formula	symmetry	case	theory	remark	result
EuCOB	Cm, No. 8	vacancy-mediated Ca self-diffusion, ion charge: 2, path: the easiest	HSE06 on a learned potential's paths	-	migration barrier 0.72 eV
wurtzite aluminum nitride	-	vacancy-mediated B diffusion on the Al sublattice, q=-3	HSE06 hybrid DFT	-	migration energy for two-dimensional diffusion in the (0 0 1) plane 1.93 eV; max. E<sub>TS</sub> over solute jumps 1.56 eV
rutile stannic oxide	-	Mo hopping between interstitial positions, q=+3, unpaired electrons: 3	RPA+ on r2SCAN's orbitals	At the lowest form or the saddle a carrier is only weakly bound, and spreads over much of the supercell; If the spin changes on the way, to 1 unpaired electrons, the barrier in r2SCAN could be as low as 1.38 eV; If the spin changes on the way, to 1 unpaired electrons, the barrier in HSE06 could be as low as 1.51 eV; r2SCAN's gap at that k-point is only 0.22 eV in one structure, and the RPA is unsure at small gaps; r2SCAN's own value at that k-point differs by 0.91 eV from that with the cell's usual sampling, so the defect's levels disperse or its state differs; this method missed its lab check	barrier height for migration in the [1 0 0] direction 1.88 eV
zinc blende gallium(III) arsenide	-	Cr hopping between interstitial positions, q=+1, unpaired electrons: 5	r2SCAN meta-GGA	-	E<sub>mig</sub> for diffusion in three dimensions 0.46 eV